First-principles data

r2SCAN+rVV10 run on Na2TiO2S in Cmcm finished: cell volume V (24 atoms) = 394.8 Å³